Calculated properties

Calculations on ScV2O6 [Cm] with r2SCAN+U yield a free path beyond which half of the heat is carried at 300 K by the Boltzmann equation in r2SCAN+U of 7.1 nm and a share of the heat-carrying phonons' scattering that is by four-phonon collisions at 300 K by the Boltzmann equation in r2SCAN+U of 11.8 %.